Computed values

| Formula | Symmetry | Theory | Remark | Result |
|---|---|---|---|---|
| Mo5Ge3 | I4/mcm, #140 | DFT-r2SCAN | - | magnetic moment 0.00 μB/formula unit |
| Cu2ZnGeSe2S2 | Pmn21 | DFT-r2SCAN | - | net magnetic moment 0.00 μB/formula unit |
| GaRuCl6 | R-3, #148 | r2SCAN+D3(BJ) | another spin order may be lower | magnetic moment 1.00 μB per formula unit |
| OsZr3 | I222, #23 | DFT-r2SCAN | - | total spin moment 0.00 μB per formula unit |
| CdBa2TeO6 | R-3, #148 | DFT-PBE | - | magnetic moment per formula unit 0.00 μB |
| TiNi2O4 | Fd-3m, #227 | DFT-PBE | - | total spin moment 4.00 μB/formula unit |
| BAsS4 | I-4, #82 | DFT-PBEsol | - | net magnetic moment 0.00 μB/formula unit |
| CoMnB2 | Pmn21, #31 | DFT-r2SCAN | the magnetic order is undecided | magnetic moment 0.00 μB/formula unit |
| Re4W2B3 | Ima2, #46 | r2SCAN+rVV10 | - | net moment 0.00 μB/formula unit |
| TiBa2O4 | Fmm2, #42 | DFT-r2SCAN | - | total magnetic moment 0.00 μB per formula unit |
| PdCu5Al2 | Pbam | DFT-r2SCAN | - | total spin moment 0.00 μB/formula unit |
| BiKO2 | R-3m, #166 | r2SCAN+rVV10 | - | total magnetization 0.00 μB per formula unit |
| InLuO3 | Pnma, #62 | DFT-r2SCAN | - | net magnetic moment 0.00 μB per formula unit |
| CoMgO3 | R-3, #148 | DFT-PBEsol | other calculations of this phase find no net moment | magnetic moment 1.0 μB per formula unit |
| TaKS3 | Cmc21, #36 | DFT-HSE06 | - | net magnetic moment 0.00 μB/formula unit |
| Mn2Fe3Ni3 | P4mm | DFT-PBEsol | doubtful: the cells may be in different spin or electronic states, so their differences needn't come from the stated change; another spin order may be lower | magnetic moment per formula unit 1.31 μB |